Q: What does DD-PBE0 give for Al2BP3 [No. 156] ((0001) in-plane biaxial strain of -1%)?
A: The calculated smallest direct gap is 2.013 eV.

Task: estimate the r2SCAN meta-GGA result for FeRuAl2 [P2/m].
Answer: nearest neighbours (Ru–Al) 2.49 Å and nearest neighbours (Fe–Fe) 2.50 Å